1. PdAl2 [No. 189]: DFT (PBEsol) mean linear thermal expansion coefficient at 300 K 15.24 10⁻⁶/K, mean Grüneisen parameter at 300 K 2.240, heat capacity at constant pressure at 300 K 71.31 J/(mol K), entropy at 298.15 K 88.74 J/(mol K), lowest optical phonon at the zone centre (negative if imaginary) 34.38 cm⁻¹
2. LaPd8Al4 [No. 139]: DFT (r2SCAN) energy above hull 62 meV/atom, cohesive energy 4.76 eV/atom, states at Fermi level 0.44 per eV per atom, unenhanced Sommerfeld coefficient 13.5 mJ/(mol K²), density 8.74 g/cm³
3. Nb3V3N [Fd-3m]: DFT (r2SCAN) energy above hull 0.0 meV/atom, cohesive energy 5.95 eV/atom, states at Fermi level 0.84 per eV per atom, unenhanced Sommerfeld coefficient 13.86 mJ/(mol K²), density 7.51 g/cm³
4. Nb2PtAl3 [No. 65]: PBEsol+DMFT electronic heat capacity coefficient γ 4.680 mJ/(mol K²)
5. ZrGeO4 [No. 141]: DFT (PBEsol) mean linear thermal expansion coefficient at 300 K 2.405 10⁻⁶/K, mean Grüneisen parameter at 300 K 0.562, heat capacity at constant pressure at 300 K 110.28 J/(mol K), entropy at 298.15 K 105.66 J/(mol K)
6. layered hexagonal MgMoN2: r2SCAN, harmonic ratio of the lowest phonon gap's upper edge to its lower (1 if there is no gap) by r2SCAN 1.11, zero-point energy by r2SCAN 84.8 meV per atom, vibrational entropy at 298 K by r2SCAN 48.8 J/(mol K)
7. Ba2Zn3Al [No. 69]: DFT (r2SCAN) energy above hull 61 meV/atom, cohesive energy 2.21 eV/atom, states at Fermi level 0.82 per eV per atom, unenhanced Sommerfeld coefficient 11.58 mJ/(mol K²), density 4.69 g/cm³
8. SrFeRuO6 [No. 149]: r2SCAN+U vibrational entropy (50 K) 12.6 J/(mol K), vibrational entropy (100 K) 44.1 J/(mol K), vibrational entropy (200 K) 110.7 J/(mol K), vibrational entropy (298 K) 171.0 J/(mol K), vibrational entropy (600 K) 304.2 J/(mol K), vibrational entropy (1000 K) 414.0 J/(mol K)
9. Ca3MoN3 [No. 63]: DFT (r2SCAN) vibrational entropy (50 K) 7.0 J/(mol K), vibrational entropy (100 K) 35.0 J/(mol K), vibrational entropy (200 K) 100.8 J/(mol K), vibrational entropy (298 K) 154.7 J/(mol K), vibrational entropy (600 K) 264.6 J/(mol K), vibrational entropy (1000 K) 350.7 J/(mol K)
10. TiPd6Hg [No. 123]: DFT (r2SCAN) energy above hull 0.0 meV/atom, cohesive energy 4.17 eV/atom, states at Fermi level 0.70 per eV per atom, unenhanced Sommerfeld coefficient 13.12 mJ/(mol K²), density 11.9 g/cm³, formation energy with spin-orbit coupling -0.454 eV/atom
11. Co4HfV3 [No. 229]: PBEsol+DMFT electronic heat capacity coefficient γ 105.20 mJ/(mol K²)
12. BaMg2Zn2Sn2 [No. 166]: DFT (r2SCAN) energy above hull 91 meV/atom, cohesive energy 2.48 eV/atom, states at Fermi level 0.21 per eV per atom, unenhanced Sommerfeld coefficient 3.43 mJ/(mol K²), density 5.26 g/cm³, formation energy with spin-orbit coupling -0.352 eV/atom
13. TaV2 [No. 194]: DFT (r2SCAN) energy above hull 0.0 meV/atom, cohesive energy 5.90 eV/atom, states at Fermi level 0.75 per eV per atom, unenhanced Sommerfeld coefficient 5.31 mJ/(mol K²), density 10.5 g/cm³, formation energy with spin-orbit coupling -0.140 eV/atom
14. AuBi2Se [R-3m]: r2SCAN+rVV10 energy above hull 80 meV/atom, cohesive energy 3.01 eV/atom, states at Fermi level 0.46 per eV per atom, unenhanced Sommerfeld coefficient 4.36 mJ/(mol K²), density 11.04 g/cm³, formation energy with spin-orbit coupling -0.059 eV/atom
15. FeIn2TeO8 [Cmmm]: r2SCAN+U energy above hull 124 meV/atom, states at Fermi level 0.11 per eV per atom, unenhanced Sommerfeld coefficient 3.1 mJ/(mol K²), density 6.34 g/cm³, formation energy with spin-orbit coupling -1.484 eV/atom
16. Cr6PdPtN2 [No. 225], +6.75% shear strain between [001] and [110]: PBEsol+DMFT electronic heat capacity coefficient γ 76.50 mJ/(mol K²)
17. Mg3Pt12Zn [No. 123]: DFT (r2SCAN) energy above hull 0.0 meV/atom, cohesive energy 5.23 eV/atom, states at Fermi level 0.92 per eV per atom, unenhanced Sommerfeld coefficient 34.7 mJ/(mol K²), density 17.08 g/cm³, formation energy with spin-orbit coupling -0.533 eV/atom
18. Ti5S2 [C2/c]: DFT (r2SCAN) energy above hull 77 meV/atom, cohesive energy 5.16 eV/atom, states at Fermi level 0.78 per eV per atom, unenhanced Sommerfeld coefficient 12.88 mJ/(mol K²), density 4.72 g/cm³
19. CaB2C14 [No. 42]: r2SCAN, quasi-harmonic to first order, at constant pressure, with the electrons' part, if any heat capacity at constant pressure at 300 K by r2SCAN 167 J/(mol K)
20. Mg2Zr6Co5Ru3 [No. 6]: PBEsol+DMFT electronic heat capacity coefficient γ 36.18 mJ/(mol K²)
21. Hf3Te [No. 82]: DFT (r2SCAN) energy above hull 41 meV/atom, cohesive energy 5.73 eV/atom, states at Fermi level 0.58 per eV per atom, unenhanced Sommerfeld coefficient 5.48 mJ/(mol K²), density 12.51 g/cm³, formation energy with spin-orbit coupling -0.393 eV/atom
22. SrNb8O14 [No. 55]: DFT (r2SCAN) isochoric heat capacity (50 K) 53 J/(mol K), isochoric heat capacity (100 K) 166 J/(mol K), isochoric heat capacity (200 K) 352 J/(mol K), isochoric heat capacity (298 K) 444 J/(mol K), isochoric heat capacity (600 K) 536 J/(mol K), isochoric heat capacity (1000 K) 559 J/(mol K)
23. SiB3 [No. 74]: DFT (r2SCAN) isochoric heat capacity (50 K) 1.6 J/(mol K), isochoric heat capacity (100 K) 10.0 J/(mol K), isochoric heat capacity (200 K) 32.8 J/(mol K), isochoric heat capacity (298 K) 52.4 J/(mol K), isochoric heat capacity (600 K) 82.0 J/(mol K), isochoric heat capacity (1000 K) 92.8 J/(mol K)
24. WNi14Zn [No. 123]: DFT (r2SCAN) energy above hull 41 meV/atom, cohesive energy 4.68 eV/atom, states at Fermi level 0.92 per eV per atom, unenhanced Sommerfeld coefficient 34.7 mJ/(mol K²), density 10.18 g/cm³, formation energy with spin-orbit coupling -0.021 eV/atom
25. Hg2SO4 [No. 13]: r2SCAN+rVV10 vibrational entropy (50 K) 43.4 J/(mol K), vibrational entropy (100 K) 87.5 J/(mol K), vibrational entropy (200 K) 151.2 J/(mol K), vibrational entropy (298 K) 197.4 J/(mol K), vibrational entropy (600 K) 296.1 J/(mol K), vibrational entropy (1000 K) 378.7 J/(mol K) [observed: standard entropy 201 J/(mol K) (298 K)]
26. PaHI2 [No. 160]: r2SCAN+rVV10 energy above hull 0.0 meV/atom, cohesive energy 3.99 eV/atom, states at Fermi level 0.06 per eV per atom, unenhanced Sommerfeld coefficient 0.56 mJ/(mol K²), density 7.38 g/cm³, formation energy with spin-orbit coupling -0.938 eV/atom
27. VWZn [No. 156], -2% biaxial strain in the (11-20) plane: PBEsol+DMFT electronic heat capacity coefficient γ 5.469 mJ/(mol K²)
28. TiRhAl [No. 194]: DFT (r2SCAN) energy above hull 70 meV/atom, cohesive energy 5.40 eV/atom, states at Fermi level 0.42 per eV per atom, unenhanced Sommerfeld coefficient 2.97 mJ/(mol K²), density 6.70 g/cm³
29. Co2SiGe3 [No. 224]: DFT (PBEsol) mean linear thermal expansion coefficient at 300 K 11.36 10⁻⁶/K, mean Grüneisen parameter at 300 K 1.868, heat capacity at constant pressure at 300 K 142.50 J/(mol K), entropy at 298.15 K 175.92 J/(mol K)
30. Al3InN4 [No. 215]: DFT (PBEsol) mean electronic relative permittivity 5.338, mean linear thermal expansion coefficient at 300 K 3.396 10⁻⁶/K, mean Grüneisen parameter at 300 K 0.789, heat capacity at constant pressure at 300 K 132.40 J/(mol K), entropy at 298.15 K 106.56 J/(mol K), long-wavelength refractive index (mean over directions) 2.310
31. CuC2S2O6F6 [No. 2]: r2SCAN+rVV10 isochoric heat capacity (50 K) 71 J/(mol K), isochoric heat capacity (100 K) 133 J/(mol K), isochoric heat capacity (200 K) 214 J/(mol K), isochoric heat capacity (298 K) 269 J/(mol K), isochoric heat capacity (600 K) 357 J/(mol K), isochoric heat capacity (1000 K) 396 J/(mol K)
32. Sr2BiAlS5 [Cmc21]: DFT (r2SCAN) isochoric heat capacity (50 K) 64.8 J/(mol K), isochoric heat capacity (100 K) 133.2 J/(mol K), isochoric heat capacity (200 K) 188.1 J/(mol K), isochoric heat capacity (298 K) 206.1 J/(mol K), isochoric heat capacity (600 K) 219.6 J/(mol K), isochoric heat capacity (1000 K) 222.3 J/(mol K)